DFT results

Sc3Ni8Bi (space group P3m1) was studied in r2SCAN, where its net magnetic moment μ equals 0.00 μB/atom.